First-principles data

Ge2Li2SrZn2 (space group R-3m, No. 166)
functional: DFT-r2SCAN
EFG asymmetry parameter η at the Zn site: 0.00
magnitude of e²qQ/h at the Zn site: 28.0 MHz
frequency of the uppermost Zn NQR line: 8.41 MHz
electric field gradient V_zz at Ge: -1.59 ×10²¹ V/m²
EFG asymmetry parameter η at the Ge site: 0.00
magnitude of e²qQ/h at the Ge site: 7.55 MHz

sodium octafluoroprotactinate(V) (Na3PaF8) (space group Pm-3m, No. 221)
functional: DFT-r2SCAN
EFG asymmetry parameter η at the F site: 0.00